Computed values

Cs2Dy2HfS6 (cesium dysprosium hafnium sulfide) in C2/m by hybrid DFT (HSE06) (remark: 4f levels left out) -> calculated band gap 2.91 eV